First-principles data

- ThMn2Na3Se6 (space group C2/m, No. 12): r²SCAN formation energy -1.35 eV per atom
- C10H8Cl2N2O2 (space group Cc, No. 9): r2SCAN+rVV10 formation energy -0.19 eV per atom
- SrCaLi2P2 (space group P-3m1): r²SCAN formation energy -1.17 eV per atom
- ordered Ba0.5Ca0.5Ga (space group Pnma, No. 62): r²SCAN formation energy -0.48 eV per atom
- RbTlHg2Br8 (space group P-1): r2SCAN+rVV10 formation energy -0.78 eV per atom
- MoBa3OSe4 (space group Pnma, No. 62): r²SCAN formation energy -1.89 eV per atom
- Al2Ga2BaSe7 (space group Pmn21, No. 31): r²SCAN formation energy -1.17 eV per atom
- YPd4Cu6Au2 (space group Immm): r²SCAN formation energy -0.33 eV per atom